Formula; Symmetry; Method; Result
KNH2; No. 11; DFT-r2SCAN; volume of the conventional unit cell (Z = 2) 104.9 Å³
PbSnOH2; Pmmn; DFT-PBEsol; "cell volume V 313.0 Å³; number of formula units Z 4"
CuIrZr; No. 63; DFT-r2SCAN; volume of the conventional unit cell (Z = 4) 196.2 Å³
Ag3LiO2; No. 166; DFT-PBE; "unit cell volume (hexagonal axes, 18 atoms) 301.2 Å³; volume per atom 16.74 Å³"